Q: What does r2SCAN give for PtLaP in P63/mmc, no. 194?
A: The imaginary dielectric function ε2 (interband only) at 3 eV is 12 and the imaginary dielectric function ε2 (interband only) at 5 eV is 8.5.

Task: estimate the r2SCAN result for CoTbH6 in R-3m, no. 166.
Answer: electric field gradient Vzz at Co -0.82 ×10²¹ V/m², electric field gradient asymmetry η at the cobalt nucleus 0.00, Co NQCC (absolute value) 8.30 MHz, position of the highest-frequency peak in the cobalt NQR spectrum 1.78 MHz, electric field gradient Vzz at H 1.10 ×10²¹ V/m² and electric field gradient asymmetry η at the hydrogen nucleus 0.38